When CaMgAu2Si2 (space group No. 164) is calculated with PET-OMat-S (machine-learned potential), the unit cell volume (Z = 1) is 116.4 Å³ and the volume per atom is 19.40 Å³. We ran SevenNet-l3i5 (machine-learned potential) on SnGeO4 (space group No. 65) and found that its conventional cell volume is 133.8 Å³, its number of formula units Z is 2 and its volume per atom is 11.15 Å³. When SnGeSeTe (space group R3m) is calculated with PET-OMAD-S (machine-learned potential), the unit cell volume (hexagonal axes) is 316.1 Å³ and the number of formula units Z is 3. When NaCl-type NaH is calculated with r2SCAN, the unit cell volume is 109.4 Å³, the number of formula units Z is 4 and the volume per atom is 13.67 Å³. We ran r2SCAN+D4 on NiPS3 (space group No. 12) and found that its volume of the conventional unit cell (20 atoms) is 371.4 Å³. When La2Yb2Sb3 (space group I-4) is calculated with r2SCAN, the unit-cell volume is 871.1 Å³ and the number of atoms in the cell is 28. We ran r2SCAN on Y2ScAg6 (space group No. 12) and found that its unit cell volume is 371.9 Å³, its number of atoms in the cell is 18 and its volume per atom is 20.66 Å³. We ran r2SCAN on InAl3As4 (space group P-43m) and found that its cell volume (8 atoms) is 193.0 Å³.